## InAl6Sb5As2 in Imm2, #44
PET-MAD-S 1.6 (machine-learned potential) results
unit cell volume (28 atoms): 792.6 Å³

## MgLaTiO4 in I4mm, #107
DFT (PBEsol) results
unit cell volume: 169.4 Å³
number of formula units Z: 2

## LaPdInGa2 in F222, #22
HISS results
unit cell volume: 419.1 Å³
number of atoms in the cell: 20
volume per atom: 20.96 Å³

## HgZn3Se2Te2 in Pmm2
PBE+D3(BJ) results
unit cell volume: 216.0 Å³
number of formula units Z: 1